DFT results

CaH2O2 in P-3m1, #164 by r2SCAN+rVV10 => unit-cell volume 52.40 Å³, number of atoms in the cell 5
hexagonal close-packed Ta by PBE => cell volume V 37.39 Å³, number of atoms in the cell 2
LaPt2Si2 in P4/nmm, #129 by PBE => cell volume 185.8 Å³, number of atoms in the cell 10
Gd2CF2 in P-3m1, #164 by r2SCAN+rVV10 => unit cell volume (5 atoms) 76.35 Å³
Ti4Au2Zn5 in P2/m, #10 by r2SCAN => unit cell volume 176.3 Å³, number of atoms in the cell 11
Sc2TiZn3 in Cmmm by HSE06 => volume of the conventional unit cell (Z = 2) 213.6 Å³
GeSi7 in Pmm2, #25 by PBE => unit cell volume 166.5 Å³, number of atoms in the cell 8, volume per atom 20.81 Å³
AgSn2 in Fm-3m, #225 by MS2 => conventional cell volume 295.6 Å³, number of atoms in the cell 12
Be3Ga in P-6m2, #187 by PBEsol => unit-cell volume 43.95 Å³, number of formula units Z 1
CdHgS2 in R3m, #160 by r2SCAN => unit-cell volume (hexagonal axes, 24 atoms) 617.1 Å³
CuPN2 in I-42d, #122 by PBEsol => unit cell volume (Z = 4) 151.4 Å³, volume per atom 9.464 Å³
LiTiO2 in P4/mmm, #123 by PBEsol => volume of the unit cell 34.01 Å³, number of formula units Z 1
HfTiRu2 in Fm-3m, #225 by r2SCAN => unit cell volume 250.7 Å³, number of formula units Z 4, volume per atom 15.67 Å³
Ca2Ni2GaC in Immm, #71 by MACE-MPA-0 (machine-learned potential) => conventional cell volume 219.3 Å³, number of atoms in the cell 12
BaGaH5 in P21, #4 by r2SCAN => unit cell volume (Z = 2) 196.3 Å³
Au7Pt2 in P-31m, #162 by HSE06 => unit cell volume (Z = 1) 152.5 Å³, volume per atom 16.94 Å³
VTe3 in P21/c, #14 by r2SCAN+rVV10 => conventional cell volume (32 atoms) 914.2 Å³
Ag3CuSe2 in R32, #155 by PBEsol => volume of the unit cell (hexagonal axes, 18 atoms) 364.9 Å³
L12 ScAl3 by PET-OMAD-S (machine-learned potential) => conventional cell volume (4 atoms) 67.45 Å³, volume per atom 16.86 Å³
Li3VS3Se in R3m, #160 by AM05 => cell volume (hexagonal axes) 656.6 Å³, number of atoms in the cell 24
BaMgAu in P-62m, #189 by PBEsol => volume of the unit cell (9 atoms) 254.6 Å³
Y5PtTe4 in I4/mmm, #139 by r2SCAN => unit cell volume 568.6 Å³, number of atoms in the cell 20
BaPtCu in P-6m2 by PBEsol => volume of the conventional unit cell (Z = 1) 71.41 Å³
Pt5SnSi in P4/mmm, #123 by PBEsol => volume of the conventional unit cell 110.1 Å³, number of atoms in the cell 7, volume per atom 15.72 Å³
wurtzite ZnSe in P63mc, #186 by PET-OMat-S (machine-learned potential) => unit cell volume (Z = 2) 94.59 Å³
Tl4CePm3S8 in R-3m, #166 by r2SCAN+rVV10 => unit cell volume (hexagonal axes) 1317 Å³, number of atoms in the cell 48
YFeSi2 in P21/m by r2SCAN => volume of the unit cell 130.2 Å³, number of atoms in the cell 8
K3LiZn2F8 in P-3m1 by r2SCAN => unit-cell volume 208.2 Å³, number of formula units Z 1
Zn16Se15Cl in Cm, #8 by r2SCANh => conventional cell volume 1480 Å³, number of atoms in the cell 64
Mn8Co in I4/mmm, #139 by PET-OMat-S (machine-learned potential) (remark: not the ground state) => unit cell volume 200.5 Å³, number of formula units Z 2, volume per atom 11.14 Å³
TiSn2S6 in C2/m, #12 by LDA => conventional cell volume 366.6 Å³, number of atoms in the cell 18, volume per atom 20.36 Å³
Bi5Sb3O14 in P-1, #2 by SevenNet-l3i5+D3(BJ) (machine-learned potential) => unit cell volume 335.6 Å³, number of atoms in the cell 22, volume per atom 15.25 Å³